Simulation summary

| Formula | Space group | Functional | Result |
|---|---|---|---|
| Ba3Bi | P21/m | r²SCAN+rVV10 | elastic shear modulus 8.7 GPa; Young's modulus E 21.8 GPa; ν 0.25; mass density 4.89 g/cm^3; bulk modulus B 14.2 GPa; universal elastic anisotropy (A_U) 1.1 |
| tetragonal Mg2Pt9Ga | P4/mmm | DFT (r2SCAN) | CIE 1976 lightness 84; CIELAB a* (+ red, − green) -6; b* value -1; chroma (C*_ab) 6 |